## Y3O4Cl in Cmcm
r²SCAN results
principal EFG component V<sub>zz</sub> at the Cl site: -4.38 ×10²¹ V/m²
electric field gradient asymmetry η at the chlorine nucleus: 0.68
Cl NQCC (absolute value): 8.65 MHz
highest nuclear quadrupole resonance frequency of chlorine: 4.64 MHz

## Nb3Ir in Pm-3n
r²SCAN results
highest phonon energy ħω_max: 38 meV